[r2SCAN+rVV10 with HSE06 band edges] cubic LiCl(100) grown on ferroelectric orthorhombic ZrO₂(100): barrier height for holes going from the film to the substrate = -0.0208 eV, barrier height for electrons going from the substrate to the film = 2.37 eV
[r2SCAN+rVV10 with HSE06 band edges] cubic SiC₂N₄(100) grown on tetragonal Ba₂SnO₄(001): barrier height for holes going from the film to the substrate = -0.621 eV, barrier height for electrons going from the substrate to the film = 0.520 eV
[r2SCAN+rVV10 with HSE06 band edges] cubic InAs(110) grown on 2H-AgAlO₂(101̄0): barrier height for holes going from the film to the substrate = 1.57 eV, barrier height for electrons going from the substrate to the film = -1.01 eV
[r2SCAN+rVV10 with HSE06 band edges] orthorhombic MgTi₂O₅(001) grown on tetragonal CdZnTe₂(100) [zincblende (110)]: barrier height for holes going from the film to the substrate = -2.23 eV, barrier height for electrons going from the substrate to the film = 0.69 eV
[r2SCAN+rVV10 with HSE06 band edges] cubic LiBr(110) grown on tetragonal Cu₂ZnGeS₄(110), coincidence cell 2: barrier height for holes going from the film to the substrate = -1.13 eV, barrier height for electrons going from the substrate to the film = 3.35 eV
[r2SCAN+rVV10 with HSE06 band edges] orthorhombic CaZrO₃(010) grown on tetragonal SrTiN₂(001): barrier height for holes going from the film to the substrate = -1.62 eV, barrier height for electrons going from the substrate to the film = 2.10 eV
[r2SCAN+rVV10 with HSE06 band edges] C2/m ZnV2O6(001) on P2/c ScTaO4(010): barrier height for holes going from the film to the substrate = 1.05 eV, barrier height for electrons going from the substrate to the film = -1.16 eV
[r2SCAN+rVV10 with HSE06 band edges] orthorhombic OsP₂(101) grown on orthorhombic Ba₂PdF₆(100): barrier height for holes going from the film to the substrate = 2.30 eV, barrier height for electrons going from the substrate to the film = -0.343 eV
[r2SCAN+rVV10 with HSE06 band edges] I4/mmm Ba2ZnN2(001) on R-3m RbLaSe2(10-14): barrier height for holes going from the film to the substrate = 0.860 eV, barrier height for electrons going from the substrate to the film = -0.826 eV
[r2SCAN+rVV10 with HSE06 band edges] cubic Li₂Se(111) grown on monoclinic As₂Te₃(001): barrier height for holes going from the film to the substrate = -0.316 eV, barrier height for electrons going from the substrate to the film = 2.70 eV
[r2SCAN+rVV10 with HSE06 band edges] tetragonal AgGaS₂(110) grown on chalcopyrite MgGeP₂(110) (remark: not checked against measurements): barrier height for holes going from the film to the substrate = -0.40 eV, barrier height for electrons going from the substrate to the film = -0.21 eV
[r2SCAN+rVV10 with HSE06 band edges] benitoite-type BaTiSi₃O₉(112̄0) grown on orthorhombic Ta₃N₅(110): barrier height for holes going from the film to the substrate = -2.37 eV, barrier height for electrons going from the substrate to the film = 0.457 eV
[r2SCAN+rVV10] tetragonal AgGaS₂(103) grown on tetragonal AgAlSe₂(103) (remark: not checked against measurements): barrier height for holes going from the film to the substrate = -0.08 eV, barrier height for electrons going from the substrate to the film = -0.27 eV
[r2SCAN+rVV10 with HSE06 band edges] Pn-3m SiC2N4(100) on R3m Ga3PO7(11-20): barrier height for holes going from the film to the substrate = 0.31 eV, barrier height for electrons going from the substrate to the film = 0.40 eV
[r2SCAN+rVV10 with HSE06 band edges] orthorhombic Mg₂SiO₄(100) grown on monoclinic Ga₂O₃(100): barrier height for holes going from the film to the substrate = 0.194 eV, barrier height for electrons going from the substrate to the film = 2.81 eV
[r2SCAN+rVV10 with HSE06 band edges] orthorhombic SrHfO₃(010) grown on monoclinic Al₂O₃(100): barrier height for holes going from the film to the substrate = -0.0447 eV, barrier height for electrons going from the substrate to the film = -0.940 eV